DFT results

| Formula | Space group | System | Theory | Calculated band gap [eV] | lab value |
|---|---|---|---|---|---|
| β-cristobalite SiO2 | I-42d | at 8 GPa | LDA | 6.54 | SiO2 (amorphous, fused silica) at ambient pressure: band gap 9.0 eV (298 K) |
| hcp Ti | - | under 15 GPa | PBE | 0.00 | Ti (P63/mmc) at ambient pressure: band gap 0 eV (a metal, no gap) |
| cuprite (Cu2O) | - | uniaxially strained by +1.5% along [001], zero transverse strain | r2SCAN | 0.72 | unstrained Cu2O (Pn-3m): band gap 2.2 eV (direct) |
| wurtzite MgTe | - | - | GLLB-SC | 4.57 | band gap 3.49 eV (β, wurtzite, direct) |
| As4O6 | I-43m | - | HSE06 | 4.35 | As4O6 (phase not stated): band gap 4.0 eV (approximate value) |
| Cu2BeI4 | I-42m | - | r2SCAN+rVV10 | 2.79 | - |
| Cs4ZnSbCl3 | Pmn21 | - | HSE06 | 1.18 | - |
| AgWO3(OH)·H2O | P21 | - | r2SCAN | 2.25 | - |
| NbS4 | P-1 | - | DD-r2SCANH with spin-orbit coupling | 1.68 | - |
| ordered Sc0.5In0.5N | P-4m2 | under biaxial strain of -2% in the (001) plane | mBJ | 2.35 | - |
| CdCr(BF4)2 | P-1 | - | r2SCAN+rVV10 | 1.40 | - |
| Ca2TeS | P4/mmm | - | SCAN | 2.19 | - |